Simulation summary

Calculations on Ba3WO6 (P-1) with r²SCAN yield an elastic constant (C11) of 133 GPa, an elastic constant (C12) of 62.5 GPa, an elastic constant (C13) of 75.9 GPa, an elastic constant (C22) of 109 GPa, an elastic constant (C23) of 55.8 GPa and an elastic constant (C33) of 148 GPa.

Calculations on Ca2 La4 N1 O1 Pb2 (I4/mmm) with PBEsol yield a lowest optical phonon at the zone centre (negative if imaginary) of 55.95 cm⁻¹.

Calculations on CaScNi2Ge2 (P-3m1) with r²SCAN yield a field gradient Vzz (Ge) of 12.7 ×10²¹ V/m², a field gradient's asymmetry (Ge) of 0.00, a quadrupole coupling size (Ge) of 60.4 MHz and a highest NQR line (Ge) of 10.1 MHz.

With r²SCAN, we obtain for the Cd4 Hg3 I2 Te6 (11-20) surface (P3m1) a surface ionization energy of 5.51 eV.

Calculations on Zr2C (P-3m1) with r²SCAN+D3(BJ)-ATM yield a formation energy of -0.74 eV/atom.

With HSEsol, we obtain for neutral Co on the Sc site in B1 Co1 N1 Sc1 (P4/nmm) (32-atom supercell) (remark: doubtful) a net spin moment of the cell of 4.707 μB.

With r²SCAN with HSE06 band edges, we obtain for interstitial In in InNbO4 (C2/m) (in the growth that favours it most) (remark: further charges may be stable) a formation energy with Fermi level in mid gap of -0.26 eV.

With r²SCAN, we obtain for Cu2 In2 Mg1 S5 (Cm) a volume of 21.5 Å³/atom.

With r²SCAN+rVV10, we obtain for C5H6CoO4 (P2/c) an electrons per atom (filled shells, O 2p) of 4.8 and a band centre from the valence band top (filled shells, O 2p) of -4.73 eV.

With HSE06, we obtain for perovskite lanthanum indium oxide a formation energy of -2.60 eV/atom.

Calculations on the (0001) surface of Sc2Te3 (R-3c) (9.9 Å film) with r²SCAN yield a computed band gap of 1.06 eV.

With r²SCAN, we obtain for Ga1 Zn3 (I4/mmm) an absorption of a small sphere in water (400 to 700 nm) of 5.6 μm²/μm³ and an absorption of a small sphere in water (700 to 1350 nm) of 0.47 μm²/μm³.

Calculations on Mn2 Sc1 Si2 Zr1 (P2_1/c) with r²SCAN yield a formation energy of -0.72 eV/atom.

With r²SCAN+U+rVV10, we obtain for Br8 Cr1 Cs1 Pb2 (P-1) a nearest neighbours (Cr–Br) of 2.51 Å, a nearest neighbours (Pb–Br) of 2.91 Å and a nearest neighbours (Cs–Br) of 3.61 Å.

With HSE06, we obtain for O12 Te3 Y2 (Pbcn) a computed band gap of 5.04 eV.

With r²SCAN+rVV10, we obtain for Mo1 O3 Sn1 (P2_1/c) a density of 6.12 g/cm³, an energy above competing phases of 31 meV/atom, a cohesive energy of 5.45 eV/atom and a states at Fermi level of 0.11 per eV per atom.